compound, space group, theory, remark, result
Cu6SbAsSe8, Amm2, optB88-vdW, -, unit-cell volume (32 atoms) 751.0 Å³
Pr3AgO6, P-1, DFT (r2SCAN), -, unit-cell volume (10 atoms) 153.7 Å³
LaNi4Ge, Cmmm, HSE12, -, unit-cell volume 173.6 Å³; number of atoms in the cell 12
In2GaAlP4, R3m, DFT (PBEsol), -, unit-cell volume (hexagonal axes) 546.7 Å³; number of formula units Z 3
Zn2OSe, I-42d, hybrid DFT (HSE06), -, unit-cell volume (Z = 4) 266.2 Å³
Y6IrSn2, P-62m, DFT (r2SCAN), -, unit-cell volume (Z = 1) 249.1 Å³
ScInN2, R-3m, DFT (PBE), -, unit-cell volume (hexagonal axes) 294.7 Å³; number of formula units Z 6; volume per atom 12.28 Å³
KRb3AuICl2, Pm, hybrid DFT (HSE06), -, unit-cell volume (Z = 1) 328.9 Å³
Hf2V2WO12, Pbcn, DFT (r2SCAN), -, unit-cell volume (Z = 4) 1186 Å³
Mg2BePAs, P3m1, PET-OMAD-S (machine-learned potential), -, unit-cell volume (5 atoms) 88.06 Å³
Nb2WAlC2, P6_3mc, DFT (r2SCAN), -, unit-cell volume 156.3 Å³; number of atoms in the cell 12; volume per atom 13.02 Å³
RuCoNiAl6, P-3m1, DFT (PBEsol), -, unit-cell volume (18 atoms) 276.1 Å³
Ba2ZnAs2, Ibam, PET-MAD-S 1.6+D3(BJ) (machine-learned potential), -, unit-cell volume (Z = 4) 597.1 Å³; volume per atom 29.85 Å³
TiNi4, I4/m, hybrid DFT (HSE06), -, unit-cell volume (Z = 2) 112.7 Å³
L21 UNi2In, -, hybrid DFT (HSE06), "doubtful: the cells may be in different spin or electronic states, so their differences needn't come from the stated change", unit-cell volume (16 atoms) 262.1 Å³
La2Pt2GaAs, Imm2, SevenNet-0 (machine-learned potential), -, unit-cell volume 277.3 Å³; number of formula units Z 2